Calculated properties

r2SCAN meta-GGA predicts that Zr3Rh (space group Cmcm, no. 63) has a SC gap of 1.0 meV, a relative spread of SC gap values of 53 %, a London penetration depth λL of 87 nm, a SC coherence length (ξ) of 31 nm, a γ (with electron-phonon mass enhancement) of 18 mJ/(K² mol of formula units) and a spin-summed Fermi-level DOS of 1.03 per eV per atom. Measurements on Zr3Rh (amorphous) find a Sommerfeld coefficient of 6.5 ×10⁻⁴ k_B/K per atom (specific heat).